With DFT-r2SCAN, we obtain for a (105)-oriented surface of CaBi2Ta2O9 (I4/mmm) a valence band maximum below the vacuum level of 6.51 eV. Calculations on a (10-11)-oriented surface of C6O3N6 (P63/m) with r2SCAN+rVV10 yield a valence band maximum below the vacuum level of 7.59 eV. With DFT-HSE06, we obtain for a (10-10)-oriented surface of Ba2InRuO6 (P-3m1) (top layer BaO (out of Ba2InRuO), then 2 O, BaInRu (out of Ba2InRuO) and O, from the bulk band edges) a valence band maximum below the vacuum level of 4.71 eV. With r2SCAN+U, we obtain for a (100)-oriented surface of Fe12Sb2O21 (P2/c) a valence band maximum below the vacuum level of 5.60 eV.